First-principles data

formula, space group, functional, result
Fr₃Na(O₂)₄, I4̄2m, HSE06, sizes of the largest moments within atomic spheres (O) 0.33 μB
Tl₃PbNi₂F₉, P3̄m1, HSE06, sizes of the largest moments within atomic spheres (Ni) 1.75 μB
Sr3CaBi2, Ibam, HSE06, sizes of the largest moments within atomic spheres (Ca) 0.23 μB; sizes of the largest moments within atomic spheres (Sr) 0.20 μB
K₆HfF₁₂, R3̄, HSE06, sizes of the largest moments within atomic spheres (F) 0.34 μB
Rb₂TlV₂F₇, I4/mmm, HSE06, sizes of the largest moments within atomic spheres (V) 2.27 μB
Cs₂FeBr₄, P1̄, HSE06, sizes of the largest moments within atomic spheres (Fe) 3.53 μB
SrCrF₅, C2/c, HSE06, sizes of the largest moments within atomic spheres (Cr) 2.40 μB
LaMnCrO6, P-31c, HSE06, sizes of the largest moments within atomic spheres (Mn) 2.59 μB; sizes of the largest moments within atomic spheres (Cr) 1.08 μB
NaAlVCl₆, P3̄1c, HSE06, sizes of the largest moments within atomic spheres (V) 2.49 μB
CrCl₂F, Immm, HSE06, sizes of the largest moments within atomic spheres (Cr) 2.44 μB